First-principles data

TaV2P in Cmcm / r²SCAN / bulk modulus K: 227 GPa
AsB2N in C2, ultrathin sheet, 1 layer / rev-vdW-DF2 / energy of cleavage: 0.09 J/m^2
C6UZr5 in C2/m / r²SCAN, harmonic / phonon cutoff frequency from r2SCAN: 626 cm^-1 / lowest wavenumber of the cell-doubling phonons calculated with r2SCAN (negative if imaginary): 110 cm^-1 / band-edge frequency ratio f_upper/f_lower of the first phononic bandgap calculated with r2SCAN (1 if no gap exists): 1.41 / r2SCAN harmonic volumetric specific heat at 298 K: 2.401 MJ/(m³·K)
In4PdSr in Cmcm, isolated Si solute atom / r²SCAN (remark: it replaces In) / E_sol at the solubility limit: 0.39 eV / solute relaxation volume: -8.8 Å³ per solute atom
film of rhombohedral Bi2GeTe4 (0001) on trigonal SrMg2As2 (0001) / r²SCAN+rVV10 / ideal work of separation: 0.472 J/m^2 / smallest cross-interface atomic separation: 2.95 angstrom / interface dipole (ID): 0.371 eV
Pd5B2 contact to GaN (000-1) / r²SCAN / interfacial energy: 1.06 J/m^2
(20-21)-oriented Ce2CoSi3 surface in P6/mmm, CoSi3-terminated, with 4 Ce beneath / r²SCAN / electron work function: 3.45 eV
AgGaIn5 in C2/c / r²SCAN / computed band gap Eg: 0.00 eV
AuO3Sr2 in Immm / r²SCAN / bulk modulus K: 97 GPa
ScNi4Si3 in P63/mmc / r²SCAN / density: 6.21 g/cm^3 / energy relative to competing phases: 123 meV/atom / cohesive energy: 5.17 eV per atom / density of states at the Fermi energy: 0.47 per eV per atom
Ba7O48RhTa16 in P-31m / r²SCANh / computed band gap Eg: 2.51 eV
SrInP in Pnma / r²SCAN+rVV10 / average QTAIM atomic volume of Sr: 20.3 Å³ / average QTAIM atomic volume of In: 26.4 Å³ / average QTAIM atomic volume of P: 35.2 Å³
(010)-oriented GePbS4Tl2 surface in P21/c, Tl-terminated, with S, 2 S (out of GeS2), Ge (out of GeS2), TlPb, S, S, TlPb, Tl, S, GeS2 and GeS2 beneath, from the bulk band edges / HSE / E_vac − E_VBM: 5.94 eV
PbPd2Sr2 in C2/c / r²SCAN / interband contribution to ε2 at 0.5 eV: 66 / interband contribution to ε2 at 0.75 eV: 28 / interband contribution to ε2 at 1 eV: 23 / interband contribution to ε2 at 1.25 eV: 24 / interband contribution to ε2 at 1.5 eV: 18 / interband contribution to ε2 at 2 eV: 13
N2Y3 in R-3m / LDA / E_form: -1.66 eV per atom
Na3AsSe4 in I-43m / r²SCAN+rVV10 / E_hull: 0.0 meV/atom / cohesive energy: 3.00 eV per atom / density: 3.92 g/cm^3
AlHf4Si in I422 / r²SCAN / bulk modulus K: 132 GPa
AlNi2Sc in P63/mmc / r²SCAN / volume-normalised absorption cross-section of a small spherical particle in water over 400–700 nm: 16 μm²/μm³ / volume-normalised absorption cross-section of a small spherical particle in water over 700–1350 nm: 6.4 μm²/μm³
CaMgB14 in Imma, Ca vacancy / r²SCAN with HSE06 band edges / zero-phonon energy for electron capture at a centre of charge 0: 1.05 eV / Franck-Condon shift dFC for capture of an electron by a center of charge 0: 0.38 eV / ⟨ħω⟩ (e⁻ capture, initial q = 0): 68 meV / Huang–Rhys factor (lower bound) for electron capture in the 0 charge state: 5.6 / classical NMP barrier (e⁻ capture, initial charge state 0): 0.30 eV / Eem (radiative e⁻ capture, initial charge 0): 0.67 eV
gamma-orthorhombic B, Li_i, in the growth that favours it most / r²SCAN with HSE06 band edges / defect formation energy ΔHD,q (q = +1, EF = EV): 0.75 eV / defect formation energy ΔHD,q (q = 0, EF = EV): 2.92 eV
Al2BaMgSn in Imm2 / r²SCAN / number of 5p electrons per tin atom in filled states: 3.5 / centre of gravity of the occupied Sn 5p states with respect to the Fermi energy: -2.62 eV
FePt2Zr5 in Pbam / r²SCAN / optical reflectivity R at 450 nm: 50 % / optical reflectivity R at 550 nm: 53 % / optical reflectivity R at 633 nm: 54 % / optical reflectivity R at 650 nm: 55 %
S2Se in C2 / r²SCAN and r²SCAN+rVV10 (remark: signs depend on the cell's orientation) / r41: 0.30 pm/V / r52: 0.11 pm/V
Se2Te in P21 / r²SCAN+rVV10 / mh* (⊥ bc plane): 0.28 m_0 / b-axis hole effective mass: 0.43 m_0 / c-axis hole effective mass: 0.43 m_0